First-principles data

Calculations on In₄Au₄Ba₃ (I4̄3m, No. 217) with DFT-r2SCAN yield a Bader volume averaged over Ba sites of 30.5 Å^3, a Bader volume averaged over Au sites of 34.4 Å^3 and a Bader volume averaged over In sites of 24.1 Å^3.

With GW (G0W0 from r2SCAN), we obtain for K4Be3O5 (C2/c) a calculated band gap of 6.22 eV.

Calculations on Ir₂CeP₂ (P4/nmm, No. 129) with DFT-r2SCAN yield an elastic constant C11 of 288 GPa, an elastic constant C12 of 133 GPa, an elastic constant C13 of 133 GPa, an elastic constant C33 of 332 GPa, an elastic constant C44 of 97.6 GPa and an elastic constant C66 of 106 GPa.

Calculations on p-type carriers in Ga₃ZnON₃ (P1, No. 1) with HSE06 + spin-orbit coupling yield a Seebeck coefficient S at T = 600 K and doping concentration 1e+18 cm⁻³ of 719 uV/K, a Seebeck coefficient S at T = 600 K and doping concentration 1e+19 cm⁻³ of 521 uV/K, a Seebeck coefficient S at T = 600 K and doping concentration 1e+20 cm⁻³ of 327 uV/K and a Seebeck coefficient S at T = 600 K and doping concentration 1e+21 cm⁻³ of 155 uV/K.

With r2SCAN + spin-orbit coupling, we obtain for Cd₄TeS₃ (R3m, No. 160) (remark: The undoped crystal's own electrons and holes change the coefficient by 10 μV/K or more up to 10¹⁹ per cm³ at 300 K, up to 10¹⁹ at 600 K and up to 10²⁰ at 900 K, and the second set's often at heavier doping and lower temperature too. Those values, of which some even have their sign reversed, hang on the gap, and on giving electrons and holes the same relaxation time. r2SCAN usually makes a gap too narrow. HSE06 gives these bands a gap of 0.37 eV) an intrinsic Seebeck coefficient at 300 K with DOS scattering of -82 uV/K, an intrinsic Seebeck coefficient at 600 K with DOS scattering of -86 uV/K and an intrinsic Seebeck coefficient at 900 K with DOS scattering of -86 uV/K.

With r2SCAN+rVV10 with HSE06 band edges, we obtain for P21/m TiS3(10-1) on I-42d CuAlS2(101) an E_v(TiS₃) - E_v(CuAlS₂) of 0.288 eV and an E_c(TiS₃) - E_c(CuAlS₂) of -1.76 eV.

Calculations on HoCaNaH₆ (P6̄, No. 174) with DFT-r2SCAN yield an enthalpy of formation of -0.63 eV per atom.

Calculations on stannite-type HgCu₂GeS₄ with r2SCAN + spin-orbit coupling (remark: The undoped crystal's own electrons and holes change the coefficient by 10 μV/K or more up to 10¹⁹ per cm³ at 600 K and up to 10²⁰ at 900 K, and the second set's often at heavier doping and lower temperature too. Those values, of which some even have their sign reversed, hang on the gap, and on giving electrons and holes the same relaxation time. r2SCAN usually makes a gap too narrow. HSE06 gives these bands a gap of 1.09 eV) yield a Seebeck coefficient S of the undoped material at 300 K of -384 uV/K, a Seebeck coefficient S of the undoped material at 600 K of -175 uV/K and a Seebeck coefficient S of the undoped material at 900 K of -118 uV/K.

With DFT-r2SCAN, we obtain for the Ta₃Ge (001) surface (P4₂/n, No. 86) (terminated by Ta (out of TaGe), with Ge (out of TaGe) and Ta beneath) a work function of 4.35 eV.

With DFT-r2SCAN, we obtain for Mn2PtCu (I-4m2) a DOS at E_F with SOC of 0.38 per eV per atom and an atomization energy per atom with SOC of 4.32 eV per atom.

With AM05, we obtain for Ni₅Mn (Cmmm, No. 65) a DOS within ~0.2 eV of E_F of 1.289 states/eV per atom, a spin polarization near E_F of -27.40 % and a maximum local spin moment of 2.998 μ_B.

With r2SCAN+rVV10, we obtain for diamond-structured C (111) covered by Cu₃Au (111) a film–substrate separation of 2.22 Å.